Calculated properties

compound, space group, case, theory, result
CoBe₂Br₆, C2/c, -, r²SCAN+U+rVV10, Co 3d orbital occupancy per atom 7.3; barycentre of the filled part of the Co 3d band referenced to the valence band edge Ev -3.34 eV; Br 4p orbital occupancy per atom 5.3; barycentre of the filled part of the Br 4p band referenced to the valence band edge Ev -1.80 eV
AcCoSi, P213, "(210) surface, no spin", r2SCAN meta-GGA, WF 3.2 eV
HfTlRbSe₃, P2₁/m, -, "PBEsol, with the gap widened to HSE06's", ε∞ (scissor-corrected to the HSE06 gap) 6.8; static permittivity εs (HSE06-corrected band gap) 19.6
Cu₂Ru, Cmcm, -, DFT (PBEsol), "electronic DOS in a window of about ±0.2 eV centered on the Fermi energy 1.000 states/eV per atom; Voigt–Reuss–Hill shear modulus 62.32 GPa; VRH Young's modulus 169.8 GPa; ν (Hill average) 0.362; longitudinal wave velocity of the polycrystalline aggregate 5.288 km s⁻¹; speed of sound (shear waves, polycrystal) 2.457 km s⁻¹"